Crystal, Symmetry, Functional, Phonon entropy at 50 K [J/(mol K)], Phonon entropy at 100 K [J/(mol K)], Phonon entropy at 200 K [J/(mol K)], Phonon entropy at 298 K [J/(mol K)], Phonon entropy at 600 K [J/(mol K)], Phonon entropy at 1000 K [J/(mol K)]
tetragonal SnCoCu2Se4, "I-42m, #121", DFT (r2SCAN), 41.6, 113.6, 225.6, 299.2, 435.2, 536.0
orthorhombic VCu3O6, "Cmc21, #36", DFT (r2SCAN), 21, 62, 143, 210, 357, 478
vacancy-ordered double perovskite SnCs2Cl6, "Fm-3m, #225", r2SCAN+rVV10, 67.5, 156.6, 283.5, 366.3, 518.4, 632.7
monoclinic TlLiHPO3, "C2, #5", r2SCAN+rVV10, 27.3, 60.9, 112.7, 153.3, 243.6, 322.0
monoclinic BiKO2, "C2/c, #15", DFT (r2SCAN), 17.6, 44.8, 90.0, 122.8, 187.2, 237.2
Ba2CaGa2As4, C2/m, r2SCAN+rVV10, 48.6, 137.7, 268.2, 351.9, 505.8, 620.1
CdSb2, I4122, r2SCAN+rVV10, 29.4, 65.1, 111.3, 140.1, 191.7, 229.8
SrGe2O5, C2/c, DFT (r2SCAN), 8.8, 34.4, 93.6, 146.4, 263.2, 360.0